{"formula": "Y3Mg3ZnAl2", "sg": "P-62m", "xc": "r2SCAN meta-GGA", "unscreened plasma energy of free electrons [eV]": 2.60, "least unscreened plasma energy over polarisations [eV]": 1.87, "lowest plasmon [eV]": 12.43, "plasmonic quality −ε1/ε2 at 633 nm": 0.28, "sunlight absorbed by an opaque piece [%]": 38, "daylight through a 10 nm film [%]": 22}
{"formula": "Mg2ZrZn4", "sg": "#71", "xc": "r2SCAN meta-GGA", "permittivity at 633 nm (ε1)": -5.3, "permittivity at 633 nm (ε2)": 21}
{"formula": "ZnTe", "sg": "F-43m", "case": "neutral Te vacancy, Te-rich", "xc": "r²SCAN+rVV10", "unrelaxed formation energy [eV]": 4.44, "change of net moment [μB]": 0.0}
{"formula": "ordered In0.75Al0.25As", "sg": "#215", "xc": "HSE06 hybrid DFT", "computed smallest direct gap [eV]": 1.030}
{"formula": "ScCo2Sn", "sg": "#225", "xc": "r2SCAN meta-GGA", "bulk modulus [GPa]": 126}
{"formula": "Sc3MgCu2", "sg": "#123", "xc": "r2SCAN meta-GGA", "permittivity at 633 nm (ε1)": -5.5, "permittivity at 633 nm (ε2)": 12}
{"formula": "Li9Mg2CdO3", "sg": "#164", "case": "on the lattice of Li9Mg2CoO3", "xc": "HSE06 hybrid DFT", "density of states within about 0.4 eV of the Fermi level [states/eV per atom]": 0.333}
{"formula": "FePt6Ni", "sg": "P4/mmm", "xc": "PBEsol+DMFT", "largest lasting moment of a d shell in the paramagnet [μB]": 2.915, "largest instantaneous moment of a d shell [μB]": 3.067}
{"formula": "a-SiO2 covered by Mo3Pt", "xc": "r²SCAN with HSE06 band edges", "remark": "a learned potential made the glass; doubtful", "hole barrier [eV]": 4.95}
{"formula": "CsRbHgGeSe4", "sg": "#23", "xc": "DFT-LDA", "transverse speed of sound in a polycrystal [km/s]": 1.358, "elastic Debye temperature [K]": 147.4}
{"formula": "KSrPS4", "sg": "#62", "xc": "r²SCAN+rVV10", "mean Bader charge (K) [e]": 0.86, "mean Bader charge (Sr) [e]": 1.56, "mean Bader charge (P) [e]": 1.62, "mean Bader charge (S) [e]": -1.01}
{"formula": "TiTa2V3N6", "sg": "#156", "xc": "PBEsol+DMFT", "largest lasting moment of a d shell in the paramagnet [μB]": 0.208, "largest instantaneous moment of a d shell [μB]": 1.681, "mass enhancement of the quasiparticles": 1.231}
{"formula": "ordered ZnGe0.5Si0.5N2", "sg": "#82", "case": "interstitial H, in the growth that favours it most", "xc": "r²SCAN with HSE06 band edges", "formation energy with Fermi level in mid gap [eV]": 1.52}
{"formula": "K4CaCe3S8", "sg": "R-3m", "xc": "r²SCAN+rVV10", "states at the Fermi level [per eV per atom]": 0.88}
{"formula": "zinc gallium telluride", "sg": "#121", "case": "at 600 K", "xc": "r²SCAN+rVV10", "frequency below which heat is carried in 100 nm grains (50%) [cm-1]": 42, "frequency below which heat is carried in 100 nm grains (90%) [cm-1]": 79}
{"formula": "RbTlHfBr6", "sg": "#163", "xc": "r²SCAN+rVV10", "mean Bader basin volume (Rb) [Å³]": 29.3, "mean Bader basin volume (Tl) [Å³]": 34.1, "mean Bader basin volume (Hf) [Å³]": 12.5, "mean Bader basin volume (Br) [Å³]": 41.0}
{"formula": "Ga3AlP3Sb", "sg": "R3m", "xc": "GFN1-xTB (tight binding)", "elastic constant C44 [GPa]": 18.40, "Poisson's ratio (Hill average)": 0.356, "Vickers hardness (empirical estimate) [GPa]": 3.188, "longitudinal speed of sound in a polycrystal [km/s]": 4.862, "transverse speed of sound in a polycrystal [km/s]": 2.299, "elastic Debye temperature [K]": 269.2}
{"formula": "zinc-blende Ge0.5Si0.5", "xc": "strained cells' levels (r²SCAN, without spin-orbit coupling)", "electrons' deformation potential [eV]": 3.5}
{"formula": "Sr3Si2B6O16", "sg": "#2", "case": "at 600 K", "xc": "r2SCAN meta-GGA", "lattice thermal conductivity [W/(m K)]": 2.8, "isotopically pure lattice thermal conductivity [W/(m K)]": 2.8, "lattice thermal conductivity in 100 nm grains [W/(m K)]": 2.4, "lattice thermal diffusivity [mm²/s]": 0.87, "isochoric heat capacity [MJ/(m³ K)]": 3.23, "heat capacity weighted anharmonic linewidth percent of frequency": 2.8}
{"formula": "CsLiCl2F8", "sg": "C2/m", "xc": "r²SCAN shifted to the HSE06 gap", "refractive index at long wavelengths": 1.65, "electronic permittivity": 2.73, "refractive index at 589 nm": 1.68, "birefringence at long wavelengths": 0.422, "birefringence at 589 nm": 0.458, "Abbe number": 32}
{"formula": "Ho4Sb3", "sg": "I-43d", "xc": "r²SCAN+rVV10", "states at the Fermi level [per eV per atom]": 0.90}
{"formula": "LaScPt2Ge2", "sg": "P-3m1", "xc": "r2SCAN meta-GGA", "computed band gap with spin-orbit coupling [eV]": 0.00}
{"formula": "potassium fluorotitanate", "sg": "#186", "xc": "r²SCAN shifted to the HSE06 gap", "refractive index at long wavelengths": 1.51, "electronic permittivity": 2.27, "refractive index at 589 nm": 1.52, "birefringence at long wavelengths": 0.011, "birefringence at 589 nm": 0.011, "Abbe number": 59, "measured": "K2TiF6 (P-3m1): refractive index = 1.475 (at 589 nm)"}
{"formula": "rutile tin dioxide", "case": "complex formed by Ta at the Sn position and a Sn-site vacancy", "xc": "r2SCAN meta-GGA", "remark": "Ta_Sn–v_Sn can rearrange into a lower defect", "metastable transition level above valence band (-1/-2) [eV]": 0.85}
{"formula": "Sc2HfZr2Co2", "sg": "#1", "case": "+2% uniaxial strain along [100]", "xc": "DFT-LDA", "computed band gap [eV]": 0.0}
{"formula": "AgCuHgSiS4", "sg": "#82", "case": "Li at the Hg position, in the growth that favours it most", "xc": "r²SCAN with HSE06 band edges", "formation energy with Fermi level at valence band top (charge 0) [eV]": 0.92, "formation energy with Fermi level at valence band top (charge -1) [eV]": 0.98}
{"formula": "SrSi7P10", "sg": "#1", "case": "Co at the Sr position, in the growth that favours it most", "xc": "r²SCAN with HSE06 band edges", "formation energy with Fermi level in mid gap [eV]": 3.20}
{"formula": "YSe2S", "sg": "Cmcm", "xc": "r²SCAN+rVV10", "width of hyperbolic range [eV]": 2.53, "mean interband ε2 from 800 to 2500 nm": 10}
{"formula": "Sc3MgPd4", "sg": "#166", "xc": "r2SCAN meta-GGA", "reflectance (450 nm) [%]": 28, "reflectance (550 nm) [%]": 42, "reflectance (633 nm) [%]": 57, "reflectance (650 nm) [%]": 62}
{"formula": "Sc12CuIn3", "sg": "#123", "xc": "r2SCAN meta-GGA", "resistivity times mean free path along worst axis [×10⁻¹⁶ Ω m²]": 33.8, "spin polarisation of current [%]": 18}
{"formula": "ZnGa2TeSe3", "sg": "#10", "xc": "r²SCAN+rVV10", "energy of formation [eV per atom]": -0.6}
{"formula": "CaRu2As2", "sg": "I4/mmm", "case": "electrons", "xc": "HSE06 + SOC", "highest power factor over relaxation time (300 K) [×10¹⁰ W/(m K² s)]": 0.029, "highest power factor over relaxation time (600 K) [×10¹⁰ W/(m K² s)]": 0.11, "highest power factor over relaxation time (900 K) [×10¹⁰ W/(m K² s)]": 0.22}